{"compound": "Pb2Pu", "space_group": "I41/amd", "method": "r²SCAN", "largest atomic magnetic moment [μB]": 5.33, "μ_0M_s [T]": 0.00, "abs(P(E_F)) [%]": 0.00, "energy change from FM to the most stable non-FM ordering [meV per magnetic atom]": -29}
{"compound": "Al12Ag7Ca2", "space_group": "P-6", "method": "r²SCAN", "volume-normalized absorption cross section of a small nanosphere in water (400–700 nm) [μm²/μm³]": 11, "volume-normalized absorption cross section of a small nanosphere in water (700–1350 nm) [μm²/μm³]": 3.7}